* C14H14ClN3O2 in P2_1, no. 4: r2SCAN+rVV10 shifted to the HSE06 gap n∞ 1.80, high-frequency dielectric constant 3.24, n(589 nm) 1.87, birefringence in the long-wavelength limit 0.369, birefringence Δn at 589 nm 0.441, reciprocal dispersive power 15
* Ga4HgP4Se in R3m, no. 160, Se_{P}, site at 0 0 0.05, multiplicity 3, Wyckoff letter a: r2SCAN with HSE06 band edges (remark: further charges may be stable) (+/−) defect level above the top of the valence band 1.56 eV, (+/−) defect level below the bottom of the conduction band 0.07 eV
* film of TaTe2(20-1) (C2/m) on LaRh(001) (Cmcm): r2SCAN+rVV10 interface separation energy 1.51 J/m2, shortest nearest-neighbor distance across the interface 2.61 Å, contact potential difference V_CPD 1.79 eV
* amorphous Zr80Si10Ta10 oxide: r2SCAN with HSE06's shift (remark: a learned potential made the glass) calculated Tauc gap energy ET 4.993 eV, n at 633 nm 2.149
* ZnMgSiO4 in Pnma, no. 62: HSE06 volume per atom 11 Å³/atom
* TaCoNi2O6 in R3, no. 146: r2SCAN+rVV10 calculated band gap 0.0 eV
* MgY6Si2S14 in P3, no. 143: an optimally tuned hybrid (PBE-based, with a spin-orbit correction) calculated Eg^dir − Eg (optimally tuned hybrid) 0.11 eV
* CdCa2As2 in Cmc2_1, no. 36: r2SCAN+rVV10 number of 4d electrons per cadmium atom in filled states 10, occupied Cd 4d band center relative to the valence band maximum -8.75 eV, number of 4s electrons per arsenic atom in filled states 1.8, occupied As 4s band center relative to the valence band maximum -10.19 eV, number of 4p electrons per arsenic atom in filled states 4.8, occupied As 4p band center relative to the valence band maximum -1.84 eV
* SrScIn2 in Pmma: r2SCAN calculated band gap 0.0 eV
* CdAu2SiSe2Te2 in Fmm2, no. 42: r2SCAN theoretical density 7.005 g/cm^3, mean nearest-neighbor separation 2.508 Å, a-axis lattice constant 8.637 Å, lattice parameter b 8.734 Å, lattice constant c 11.91 Å, mean bond length between the Au site and its 4 nearest neighbours 2.666 Å
* GeSi5C6 in P3m1, no. 156: evGW0@PBEsol calculated band gap 2.6 eV
* Ga4BaSe7 in Pmn2_1, no. 31: r2SCAN+rVV10 Vzz(Ba) 2.76 ×10²¹ V/m², barium electric field gradient (EFG) asymmetry parameter 0.43, abs(CQ) for Ba 15.7 MHz, Ba NQR frequency ν_NQR (highest line) 8.11 MHz
* LaC2BrO6 in C2/c: r2SCAN Vzz(Br) 143 ×10²¹ V/m², bromine electric field gradient (EFG) asymmetry parameter 0.01, abs(CQ) for Br 1064 MHz, Br NQR frequency ν_NQR (highest line) 532 MHz
* zinc-blende GaAs, Se_{As}-V_{Ga} complex: HSE06 (remark: v_Ga can rearrange into a lower defect) binding energy of the complex (Fermi energy at the valence band edge, > 0 is attractive) 0.69 eV, binding energy of the complex (Fermi energy at mid-gap, > 0 is attractive) 1.37 eV, binding energy of the complex (Fermi energy at the conduction band edge, > 0 is attractive) 1.39 eV, binding energy of the complex (neutral pair from neutral constituents, > 0 is attractive) 2.03 eV
* C8H12ClN3O3S in P2_1, no. 4: r2SCAN+rVV10 E_form -0.4 eV per atom
* VKCs2F6 in R-3m, no. 166: r2SCAN+U elastic modulus c11 65.0 GPa, elastic modulus c12 25.7 GPa, elastic modulus c13 29.5 GPa, elastic modulus c33 60.8 GPa, elastic modulus c44 22.3 GPa, elastic modulus c14 -5.4 GPa
* V5Ba2O9 in P4/mmm, no. 123, P_{O} (site 4 of 4), substitution level 1/18: PBEsol ΔE_sub 6.6 eV
* AgBi4F13 in I-4: r2SCAN bulk-to-shear modulus ratio 1.90, speed of longitudinal sound waves 3.36 km/s, shear wave velocity 1.87 km/s, Debye velocity 2.08 km/s, Debye temperature 258 K, minimum lattice contribution to the thermal conductivity 0.68 W/m·K
* Ta2W3Si10 in Cccm: HSE06 calculated band gap 0.0 eV
* C14H16CuF6N8O6S2 in P-1, no. 2: r2SCAN+rVV10 minimum nitrogen–hydrogen bond distance d_min 1.02 Å, minimum carbon–hydrogen bond distance d_min 1.08 Å, minimum carbon–fluorine bond distance d_min 1.34 Å, minimum carbon–nitrogen bond distance d_min 1.34 Å, minimum oxygen–sulfur bond distance d_min 1.45 Å, minimum copper–nitrogen bond distance d_min 2.00 Å
* Fe2EuCl8 in P2/c, no. 13: HSE06 calculated Eg^dir 1.18 eV
* ZnSc3C in Imma, no. 74: r2SCAN real permittivity ε′ at 633 nm 8.5, optical dielectric constant (imaginary part, 633 nm) 13
* Ag2HPO4 in P3112: r2SCAN (remark: has imaginary modes) frequency of the most unstable phonon mode -646 1/cm, maximum phonon frequency 1377 1/cm, highest zone-centre LO frequency 1377 1/cm
* AlZnYGe2 in P3m1, no. 156: r2SCAN Vzz(Al) -0.54 ×10²¹ V/m², aluminum electric field gradient (EFG) asymmetry parameter 0.00, abs(CQ) for Al 1.92 MHz, Al NQR frequency ν_NQR (highest line) 0.577 MHz
* VK3F6 in C2/m, no. 12: r2SCAN+U Curie–Weiss θ 0.041 K [experiment: VK3F6 (phase not stated): Curie-Weiss temperature -14 K]
* ErO2H2Cl in P2_1/m, no. 11: r2SCAN+rVV10 me* 1.00 m0
* kesterite Cu2ZnGeS4 in I-4, at 600 K: r2SCAN phononic part of the thermal conductivity for heat flow along the crystallographic a axis 3.7 W/m·K, lattice thermal conductivity along the b axis 3.7 W/m·K, κ_lat (c axis) 3.6 W/m·K
* SrLaBi2S6 in P21/c, (001) surface, ending in Bi (out of BiS) over S, S (out of BiS) and Sr: r2SCAN+rVV10 mean in-plane tensile surface stress 0.8 N/m
* ordered ZnSe0.8S0.2 in R3m, no. 160, substitutional vanadium on the Zn site, site at 0 0 0.2, multiplicity 3, Wyckoff letter a: r2SCAN with HSE06 band edges ZPL position for hole capture by a center of charge 0 1.45 eV, dFC (hole capture, initial charge state 0) 0.42 eV, ⟨ħω⟩ (h⁺ capture, initial q = 0) 22 meV, lower-bound Huang-Rhys factor for capture of a hole by the defect with charge 0 18.8, classical barrier for nonradiative hole capture in charge state 0 0.65 eV, photoluminescence peak energy for radiative recombination of a valence-band hole with the defect in charge state 0 1.04 eV
* perovskite FeEuO3: r2SCAN+U minimum iron–oxygen bond distance d_min 2.00 Å, minimum europium–oxygen bond distance d_min 2.30 Å
* CaCl2(100) (Pnnm)/CsPbF3(100) (Pm-3m) heterostructure: r2SCAN+rVV10 with HSE06 band edges valence-band edge of the film above that of the substrate -4.82 eV
* Ga4PdRh2Sr in R-3m, no. 166: r2SCAN width of the hyperbolic frequency range 0.00 eV, average imaginary part of the interband relative permittivity (800–2500 nm) 32